DFT results

GGA-PBEsol predicts that RbLiSO in P3m1 has a unit cell volume of 177.5 Å³ and a number of atoms in the cell of 8.
r²SCAN gives TiMo$_2$Ga in No. 131 a unit cell volume (Z = 2) of 122.2 Å³.
PET-OMAD-S (machine-learned potential) gives Al$_2$Se$_3$S$_2$ in No. 8 a unit cell volume of 310.3 Å³ and a number of formula units Z of 2.
WC gives Li$_8$SeS$_3$ in No. 221 a unit-cell volume of 194.1 Å³ and a number of formula units Z of 1.
r²SCAN predicts that PtCuO$_2$ in No. 166 has a conventional cell volume (hexagonal axes, 12 atoms) of 132.5 Å³.
HSE gives Ag$_3$Au$_3$Zn$_4$ in No. 12 a unit cell volume of 324.7 Å³ and a number of atoms in the cell of 20.
r²SCAN gives MnCo$_2$ in No. 164 a volume of the conventional unit cell of 30.16 Å³, a number of atoms in the cell of 3 and a volume per atom of 10.05 Å³.
PET-OMat-S (machine-learned potential) predicts that HfNbN$_2$ in No. 123 has a cell volume V (Z = 3) of 136.6 Å³.
SOGGA gives InPd$_2$SbBi in No. 12 a cell volume V of 437.6 Å³, a number of atoms in the cell of 20 and a volume per atom of 21.88 Å³.
r2SCAN0 predicts that Sr$_4$Bi$_2$O in No. 139 has a unit cell volume of 438.6 Å³ and a number of formula units Z of 2.
r²SCAN predicts that EuAg$_4$Al in No. 187 has a cell volume (6 atoms) of 125.3 Å³.
r2SCAN+rVV10 predicts that Tl$_2$CdSiTe$_4$ in No. 121 has a volume of the unit cell (Z = 2) of 503.7 Å³ and a volume per atom of 31.48 Å³.